rVV10 run on Mo2Se3Te in Cm finished: cell volume = 563.4 Å³, number of atoms in the cell = 24, volume per atom = 23.47 Å³
DFT (PBE) run on InAs in I-42d finished: volume of the unit cell (Z = 8) = 392.8 Å³
r2SCAN meta-GGA run on Zr2IrPt3Si4 in P-4m2 finished: unit cell volume = 159.6 Å³, number of formula units Z = 1, volume per atom = 15.96 Å³
PET-OMat-S (machine-learned potential) run on NbAu3 in Pmmn finished: unit-cell volume (8 atoms) = 142.4 Å³
r2SCAN meta-GGA run on Pd3AuBi6Sb2 in R-3 finished: unit cell volume (hexagonal axes) = 927.6 Å³, number of formula units Z = 3
r²SCAN+rVV10 run on K2AuP in Cmcm finished: unit cell volume (16 atoms) = 435.7 Å³
DFT-LDA run on NaBeAs in P63/mmc finished: unit cell volume (6 atoms) = 106.4 Å³
PET-MAD (a learned potential that was trained on r²SCAN), at its own relaxed structure and not DFT's run on downeyite (selenium dioxide) finished: conventional cell volume = 365.0 Å³, number of atoms in the cell = 24
r²SCAN+rVV10 run on Al2SbP in I-42d finished: cell volume (16 atoms) = 390.1 Å³
rVV10 run on C16H48Ge4Al2P2 in P-1 finished: volume of the unit cell = 716.1 Å³, number of atoms in the cell = 72
EAM (force field) run on AgAl3 in P21/m finished: unit-cell volume (Z = 2) = 133.1 Å³
vdW-DF run on SnFBr in C2/m finished: unit cell volume (Z = 4) = 303.0 Å³
HSE06 hybrid DFT run on ε-tetramanganese nitride finished: unit cell volume (Z = 1) = 67.99 Å³, volume per atom = 13.60 Å³
r2SCAN meta-GGA run on TiRuCoP2 in I-4m2 finished: unit cell volume (Z = 2) = 129.9 Å³
DFT (PBEsol) run on Hf3Co in Cmcm finished: unit cell volume (16 atoms) = 295.7 Å³, volume per atom = 18.48 Å³
GFN1-xTB (tight binding) run on InGa2BAsP3 in Cm finished: volume of the conventional unit cell (Z = 2) = 330.8 Å³